First-principles data

AMSET without the carriers' screening of phonons (r2SCAN's bands fitted to HSE06's, with spin-orbit coupling) gives NaZnSO4F (No. 15) a μe (AMSET, 900 K) of 2 cm²/Vs, an n-type PF_max at 900 K calculated with AMSET of 1.1 μW/(cm K²), an n-type Seebeck coefficient S (10¹⁹ cm⁻³, 900 K, AMSET) of -351 uV/K, a peak dimensionless figure of merit for electron carriers at 900 K with an assumed phonon thermal conductivity κph of 0.09, an AMSET electron mobility along the second-best axis at 900 K of 2 cm²/Vs and a Fröhlich scattering rate for electrons in the pristine material at 900 K of 1470.8 per ps.
AMSET without the carriers' screening of phonons (r2SCAN's bands fitted to HSE06's, with spin-orbit coupling) gives InAuSiTe4 (No. 5) a μe (AMSET, 900 K) of 36 cm²/Vs, an n-type PF_max at 900 K calculated with AMSET of 8.7 μW/(cm K²), an n-type Seebeck coefficient S (10¹⁹ cm⁻³, 900 K, AMSET) of -322 uV/K, a peak dimensionless figure of merit for electron carriers at 900 K with an assumed phonon thermal conductivity κph of 0.57, an AMSET electron mobility along the second-best axis at 900 K of 36 cm²/Vs and a Fröhlich scattering rate for electrons in the pristine material at 900 K of 110.3 per ps.